With DFT (r2SCAN), we obtain for Cs2RbAlF6 [Fm-3m] a volume of the unit cell (40 atoms) of 737.2 Å³.
With MACE-MPA-0 (machine-learned potential), we obtain for orthorhombic LaScO3 a volume of the unit cell (Z = 4) of 270.7 Å³ and a volume per atom of 13.53 Å³.
Calculations on sphalerite-type CdSe with DFT (r2SCAN) yield a volume of the unit cell (Z = 4) of 231.3 Å³.
Calculations on KAlO2 [I-42d] with MS1 yield a volume of the unit cell of 234.8 Å³ and a number of atoms in the cell of 16.
Calculations on TaCu2 [Fd-3m] with DFT-PBE yield a volume of the unit cell of 333.4 Å³ and a number of formula units Z of 8.
Calculations on B20 CoGe [P213] with MS2 yield a volume of the unit cell (Z = 4) of 95.12 Å³ and a volume per atom of 11.89 Å³.
With DFT-PBE, we obtain for Zr2Si3C5 [R3m] a volume of the unit cell (hexagonal axes) of 384.9 Å³ and a number of formula units Z of 3.
Calculations on Y4ZnGa3 [Imm2] with DFT (r2SCAN) yield a volume of the unit cell of 381.1 Å³ and a number of formula units Z of 2.
With r2SCAN+rVV10, we obtain for Ba2YSb2 [Ibam] a volume of the unit cell (20 atoms) of 815.8 Å³.
With PBE+D3(BJ), we obtain for InBi [P4/nmm] a volume of the unit cell of 117.9 Å³ and a number of formula units Z of 2.
Calculations on TaMo3Fe8 [P3m1] with DFT (r2SCAN) yield a volume of the unit cell (Z = 1) of 158.2 Å³.
With DFT (r2SCAN), we obtain for Rb5NdO4 [Pbca] a volume of the unit cell of 2055 Å³ and a number of formula units Z of 8.